Simulation summary

| Crystal | Space group | System | Method | Remark | Mean electron effective mass [m_e] |
|---|---|---|---|---|---|
| ScBi$_{2}$SbSe$_{6}$ | No. 8 | 2D sheet, layer number N = 1 | DFT (LDA) | - | 0.22 |
| C7H3IN4 | P21 | at 4.5 GPa | GLLB-SC | doubtful | 2.86 |